BaCuN (C2/c, no. 15) was studied in DFT (r2SCAN), where its nearest neighbours (Cu–N) equals 1.84 Å and its nearest neighbours (Ba–N) equals 2.78 Å. Mg3HgO4 (Pmn21) was studied in DFT (r2SCAN), where its nearest neighbours (Mg–O) equals 1.96 Å and its nearest neighbours (Hg–O) equals 2.25 Å. Within r2SCAN+rVV10, LiTlThS3 (Cmcm) is found to have a nearest neighbours (Li–S) of 2.39 Å, a nearest neighbours (Th–S) of 2.78 Å and a nearest neighbours (Tl–S) of 3.21 Å. Within DFT (r2SCAN), Na2U2HfS6 (C2/m) is found to have a nearest neighbours (Hf–S) of 2.57 Å, a nearest neighbours (U–S) of 2.78 Å and a nearest neighbours (Na–S) of 2.87 Å. Within DFT (r2SCAN), MgTi2Co2 (P4/mbm, no. 127) is found to have a nearest neighbours (Ti–Co) of 2.51 Å and a nearest neighbours (Mg–Co) of 2.75 Å. Within r2SCAN+rVV10, NH4Sb(PO4)F·H2O (P-1, no. 2) is found to have a nearest neighbours (H–O) of 0.98 Å, a nearest neighbours (N–H) of 1.02 Å, a nearest neighbours (P–O) of 1.54 Å, a nearest neighbours (H–F) of 1.76 Å and a nearest neighbours (Sb–F) of 1.96 Å. Within DFT (r2SCAN), La3MgC4 (C2/m, no. 12) is found to have a nearest neighbours (C–C) of 1.36 Å, a nearest neighbours (Mg–C) of 2.60 Å and a nearest neighbours (La–C) of 2.75 Å. Ca2FeO4 (Cmce, no. 64) was studied in r2SCAN+U, where its nearest neighbours (Fe–O) equals 1.90 Å and its nearest neighbours (Ca–O) equals 2.26 Å. Within DFT (r2SCAN), La6ScIn2 (C2/m) is found to have a nearest neighbours (Sc–In) of 3.04 Å, a nearest neighbours (La–La) of 3.38 Å, a nearest neighbours (La–In) of 3.42 Å and a nearest neighbours (La–Sc) of 3.49 Å. Within r2SCAN+U, Cs3U2Ge2O11 (P21/c) is found to have a nearest neighbours (Ge–O) of 1.74 Å, a nearest neighbours (U–O) of 1.84 Å and a nearest neighbours (Cs–O) of 2.91 Å. CmS2 (P21/c, no. 14) was studied in DFT (r2SCAN), where its nearest neighbours (S–S) equals 2.14 Å and its nearest neighbours (Cm–S) equals 2.81 Å. Within DFT (r2SCAN), Ti3Au2 (I4/mmm) is found to have a nearest neighbours (Ti–Au) of 2.73 Å and a nearest neighbours (Ti–Ti) of 2.88 Å. Ca3RhC4 (C2/m, no. 12) was studied in DFT (r2SCAN), where its nearest neighbours (C–C) equals 1.29 Å, its nearest neighbours (Rh–C) equals 2.00 Å, its nearest neighbours (Ca–C) equals 2.51 Å and its nearest neighbours (Ca–Rh) equals 2.76 Å. Within r2SCAN+rVV10, CoPd2Te6 (P-31m) is found to have a nearest neighbours (Co–Te) of 2.55 Å and a nearest neighbours (Pd–Te) of 2.70 Å. Within DFT (r2SCAN), K2PbSc2O6 (C2/m, no. 12) is found to have a nearest neighbours (Sc–O) of 2.12 Å, a nearest neighbours (Pb–O) of 2.17 Å and a nearest neighbours (K–O) of 2.72 Å. Within DFT (r2SCAN), FeCu5 (C2/m, no. 12) is found to have a nearest neighbours (Cu–Cu) of 2.51 Å and a nearest neighbours (Fe–Fe) of 2.51 Å. La2Ni4RhSb3 (P-4m2, no. 115) was studied in DFT (r2SCAN), where its nearest neighbours (Ni–Sb) equals 2.51 Å, its nearest neighbours (Ni–Rh) equals 2.53 Å and its nearest neighbours (La–Ni) equals 3.28 Å. Within DFT (r2SCAN), La2Ir2Ge (C2/c, no. 15) is found to have a nearest neighbours (Ir–Ge) of 2.58 Å and a nearest neighbours (La–Ir) of 2.97 Å. C30H28N4 (P-1, no. 2) was studied in r2SCAN+rVV10, where its nearest neighbours (C–H) equals 1.08 Å, its nearest neighbours (C–N) equals 1.27 Å and its nearest neighbours (C–C) equals 1.38 Å. CaLaNi4Sn2 (P-6m2, no. 187) was studied in DFT (r2SCAN), where its nearest neighbours (Ni–Sn) equals 2.53 Å, its nearest neighbours (La–Ni) equals 2.80 Å and its nearest neighbours (Ca–Ni) equals 2.85 Å. Within r2SCAN+rVV10, C17H10F6N2NiOS2 (P-1, no. 2) is found to have a nearest neighbours (C–S) of 1.71 Å and a nearest neighbours (N–Ni) of 1.83 Å. Within DFT (r2SCAN), Y16Mg3Ni4Al (R3m, no. 160) is found to have a nearest neighbours (Y–Ni) of 2.80 Å, a nearest neighbours (Mg–Mg) of 3.01 Å, a nearest neighbours (Mg–Al) of 3.03 Å, a nearest neighbours (Y–Al) of 3.21 Å and a nearest neighbours (Y–Mg) of 3.34 Å. C21H14FIO2S (P-1, no. 2) was studied in r2SCAN+rVV10, where its nearest neighbours (C–H) equals 1.08 Å, its nearest neighbours (C–F) equals 1.35 Å, its nearest neighbours (C–O) equals 1.36 Å, its nearest neighbours (C–C) equals 1.38 Å, its nearest neighbours (O–S) equals 1.50 Å and its nearest neighbours (C–I) equals 2.10 Å. Ba2CdUS5 (Cmc21, no. 36) was studied in r2SCAN+rVV10, where its nearest neighbours (Cd–S) equals 2.44 Å, its nearest neighbours (U–S) equals 2.64 Å and its nearest neighbours (Ba–S) equals 3.08 Å. Within r2SCAN+rVV10, MnC6O2N6H8 (C2/m) is found to have a nearest neighbours (O–H) of 0.98 Å, a nearest neighbours (C–H) of 1.09 Å, a nearest neighbours (C–N) of 1.17 Å and a nearest neighbours (Mn–O) of 2.16 Å. Within r2SCAN+U, Ti2VO5 (C2/c, no. 15) is found to have a nearest neighbours (Ti–O) of 1.83 Å and a nearest neighbours (V–O) of 2.08 Å. BaLaI5 (P21/m, no. 11) was studied in r2SCAN+rVV10, where its nearest neighbours (La–I) equals 3.16 Å and its nearest neighbours (Ba–I) equals 3.40 Å. Tl2BaNb2O7 (C2/m, no. 12) was studied in r2SCAN+rVV10, where its nearest neighbours (Nb–O) equals 1.85 Å, its nearest neighbours (Tl–O) equals 2.59 Å and its nearest neighbours (Ba–O) equals 2.81 Å. Ag3Ga2Sn2 (P-1) was studied in DFT (r2SCAN), where its nearest neighbours (Ag–Ga) equals 2.67 Å and its nearest neighbours (Ga–Sn) equals 2.91 Å. Within r2SCAN+rVV10, Cs4AgAuAs2 (C2/m) is found to have a nearest neighbours (Au–As) of 2.50 Å, a nearest neighbours (Ag–As) of 2.53 Å and a nearest neighbours (Cs–As) of 3.70 Å. Ba3MgSb2O9 (P63/mmc) was studied in DFT (r2SCAN), where its nearest neighbours (Sb–O) equals 1.93 Å, its nearest neighbours (Mg–O) equals 2.10 Å and its nearest neighbours (Ba–O) equals 2.93 Å. ScNb2Pt9 (P4/mmm) was studied in DFT (r2SCAN), where its nearest neighbours (Nb–Pt) equals 2.75 Å, its nearest neighbours (Pt–Pt) equals 2.79 Å and its nearest neighbours (Sc–Pt) equals 2.80 Å.